Calculated properties

Within r2SCAN+U, LiMnFeO3 (Cc) is found to have a net magnetic moment of 0.00 μB per formula unit. Within DFT-r2SCAN, TaCo4Al3 (I4/mmm) is found to have a magnetic moment of 2.25 μB/formula unit.